Simulation summary

[r2SCAN] ScIrH3 (space group P-3m1): magnetic moment per atom = 0.00 Bohr magnetons per atom